Computed values

PET-OMat-S (machine-learned potential) gives Cs3Ti2CrF12 (space group Amm2) a unit cell volume (Z = 2) of 690.6 Å³.